Computed values

Within r2SCAN+rVV10, K2PbSnTe4 (I-42m) is found to have a band centre from the valence band top (filled shells, Sn 5s) of -8.01 eV, an electrons per atom (filled shells, Sn 5p) of 2.3, an electrons per atom (filled shells, Te 5s) of 1.8, a band centre from the valence band top (filled shells, Te 5s) of -10.74 eV, an electrons per atom (filled shells, Te 5p) of 4.6 and a band centre from the valence band top (filled shells, Te 5p) of -2.09 eV. Within r2SCAN+rVV10, Cs3MnZr7Cl20 (R-3c) is found to have a band centre from the valence band top (filled shells, Cl 3p) of -4.42 eV. ordered K0.5Na0.5PbAs (P3m1) was studied in r2SCAN+rVV10, where its band centre from the valence band top (filled shells, As 4s) equals -10.38 eV, its electrons per atom (filled shells, As 4p) equals 3.8 and its band centre from the valence band top (filled shells, As 4p) equals -2.27 eV. KSrInBr6 (P-31c) was studied in r2SCAN+rVV10, where its band centre from the valence band top (filled shells, Br 4p) equals -0.99 eV. BiCaRbCl6 (P-31c) was studied in r2SCAN+rVV10, where its band centre from the valence band top (filled shells, Cl 3p) equals -1.42 eV. Within r2SCAN+rVV10, AgLa5Te8 (I-4) is found to have a band centre from the valence band top (filled shells, Te 5s) of -10.36 eV, an electrons per atom (filled shells, Te 5p) of 4.5 and a band centre from the valence band top (filled shells, Te 5p) of -2.02 eV. Within r2SCAN+rVV10, Ga2NiSe4 (P-3m1) is found to have a band centre from the valence band top (filled shells, Se 4p) of -3.43 eV. C17H12Br2S5 (P-1) was studied in r2SCAN+rVV10, where its band centre from the valence band top (filled shells, Br 4p) equals -3.02 eV. Within r2SCAN+U+rVV10, VCaTlBr6 (C2/c) is found to have a band centre from the valence band top (filled shells, Br 4p) of -2.02 eV. Pb4AtBr7 (P3m1) was studied in r2SCAN+rVV10, where its band centre from the valence band top (filled shells, Br 4p) equals -2.06 eV. SrTl3K3I8 (R-3m) was studied in r2SCAN+rVV10, where its band centre from the valence band top (filled shells, I 5p) equals -1.18 eV. Mn5SnCl12 (C2/m) was studied in r2SCAN+U+rVV10, where its band centre from the valence band top (filled shells, Cl 3p) equals -3.07 eV. Within r2SCAN+rVV10, VAcRbS4 (P21/m) is found to have a band centre from the valence band top (filled shells, V 3d) of -3.13 eV, an electrons per atom (filled shells, S 3p) of 4.7 and a band centre from the valence band top (filled shells, S 3p) of -3.23 eV. Within r2SCAN+rVV10, LaMnInSe3 (Pnma) is found to have a band centre from the valence band top (filled shells, In 5s) of -3.12 eV, an electrons per atom (filled shells, In 5p) of 1.1, an electrons per atom (filled shells, Se 4p) of 4.7 and a band centre from the valence band top (filled shells, Se 4p) of -2.66 eV. KLu2CuS4 (Cmcm) was studied in r2SCAN, where its band centre from the valence band top (filled shells, Cu 3d) equals -1.98 eV, its electrons per atom (filled shells, S 3p) equals 4.9 and its band centre from the valence band top (filled shells, S 3p) equals -3.19 eV. Within r2SCAN+rVV10, LiRbSiAs2 (C2/m) is found to have a band centre from the valence band top (filled shells, As 4p) of -2.78 eV. KCe2CuSe4 (Cmcm) was studied in r2SCAN+rVV10, where its band centre from the valence band top (filled shells, Cu 3d) equals -2.35 eV, its electrons per atom (filled shells, Se 4p) equals 4.7 and its band centre from the valence band top (filled shells, Se 4p) equals -3.08 eV. SnCdMgCl6 (P-31c) was studied in r2SCAN+rVV10, where its band centre from the valence band top (filled shells, Cl 3p) equals -2.57 eV. Within r2SCAN+rVV10, InSe2H (Cc) is found to have a band centre from the valence band top (filled shells, Se 4p) of -2.56 eV. Within r2SCAN+rVV10, ordered AgSn0.5Ge0.5Se2 (Pmn21) is found to have a band centre from the valence band top (filled shells, Ge 4s) of -9.89 eV, an electrons per atom (filled shells, Ge 4p) of 2.3, an electrons per atom (filled shells, Se 4p) of 4.6 and a band centre from the valence band top (filled shells, Se 4p) of -2.93 eV. Within r2SCAN+rVV10, As2TeSeI2 (Pm) is found to have a band centre from the valence band top (filled shells, Te 5p) of -2.39 eV, an electrons per atom (filled shells, Se 4p) of 4.2, a band centre from the valence band top (filled shells, Se 4p) of -2.75 eV, an electrons per atom (filled shells, I 5p) of 5.2 and a band centre from the valence band top (filled shells, I 5p) of -2.02 eV. ordered SnSe0.5S1.5 (Pm) was studied in r2SCAN+rVV10, where its band centre from the valence band top (filled shells, S 3p) equals -2.18 eV. Within r2SCAN+rVV10, BiEuSr2Na3Sb2 (Amm2) is found to have a band centre from the valence band top (filled shells, Bi 6p) of -2.03 eV, an electrons per atom (filled shells, Sb 5s) of 1.7, a band centre from the valence band top (filled shells, Sb 5s) of -8.96 eV, an electrons per atom (filled shells, Sb 5p) of 4.6 and a band centre from the valence band top (filled shells, Sb 5p) of -2.07 eV. Within r2SCAN+rVV10, Sr2ScInTe5 (Cmc21) is found to have a band centre from the valence band top (filled shells, Te 5s) of -10.46 eV, an electrons per atom (filled shells, Te 5p) of 4.9 and a band centre from the valence band top (filled shells, Te 5p) of -1.98 eV.